Within r2SCAN shifted to the HSE06 gap, K₄Cm₂(CO₃)₃F₄ in C2, monoclinic is found to have a direct absorption onset at α = 1 μm⁻¹ of 6.22 eV, a calculated onset energy in excess of the band gap Eg of 0.07 eV, a direct absorption onset at α = 10 μm⁻¹ of 6.58 eV, an α at 589 nm (direct transitions only) of 0.00 per μm and a limiting efficiency of a 0.5-micrometre-thick solar cell based on the direct absorption spectrum of 0.0 %.
The (101) surface plane of Co₂LaAs₂ in I4/mmm, tetragonal (top layer As, then Co) was studied in DFT (r2SCAN), where its E_vac − EF equals 4.51 eV.
Within hybrid DFT (HSE06), AgCo(SO4)2 in P-1 is found to have a calculated energy gap of 2.13 eV.
Within PBEsol+SOC, rock-salt InTe is found to have a superconducting energy gap of 0.28 meV, a superconducting gap spread of 27 %, a London penetration depth λL of 37 nm, a coherence length ξ of 500 nm, a renormalized Sommerfeld coefficient γ0(1 + λep) of 3.3 mJ/(K² mol of formula units) and a density of states at the Fermi level for both spins of 0.43 per eV per atom.
Within DFT (r2SCAN), Mo₂Nb₃Ta₂ in R3̄m, rhombohedral is found to have a C11 of 261 GPa, a C12 of 185 GPa, a C13 of 166 GPa, a C33 of 310 GPa, a C44 of 71.6 GPa and a C14 of -27.0 GPa.
Within r2SCAN+rVV10, LaSn2Te4 in Cmcm is found to have a minimum Sn–Te interatomic distance of 3.01 Å and a minimum La–Te interatomic distance of 3.18 Å.
TiRb₃F₇ in P4/mbm, tetragonal was studied in DFT (r2SCAN), where its K/μ equals 2.15, its longitudinal elastic wave velocity (vl) equals 3.56 km/s, its transverse elastic wave velocity vt equals 1.91 km/s, its Debye-averaged speed of sound equals 2.13 km/s, its Debye temperature θD equals 244 K and its minimum lattice thermal conductivity κ_min equals 0.61 W/(m K).
Hf2CuAuGa2 in P3m1 was studied in DFT (r2SCAN), where its calculated energy gap equals 0.00 eV.
Within DFT (r2SCAN), SrMg₃P₄O₁₄ in P2₁/c, monoclinic is found to have a phosphorus 3p occupation number per atom of 1.1, a barycentre of the filled part of the P 3p band referenced to the valence band edge Ev of -5.14 eV, an oxygen 2p occupation number per atom of 5.1 and a barycentre of the filled part of the O 2p band referenced to the valence band edge Ev of -2.75 eV.
Within DFT (r2SCAN), MgAlO₅P in P2₁/c, monoclinic (T = 600 K) is found to have a frequency ω at which the normalized cumulative κL reaches 50% of 76 cm⁻¹ and a frequency ω at which the normalized cumulative κL reaches 90% of 255 cm⁻¹.
Within DFT (r2SCAN), the (010) surface plane of FeKS₂ in Pbca, orthorhombic (remark: may be polar) is found to have a surface energy σ of 0.54 J/m^2.
Within DFT (r2SCAN), the (130) surface plane of Ir₄SrB₄ in P4₂/n, tetragonal is found to have a surface energy σ of 1.54 J/m^2.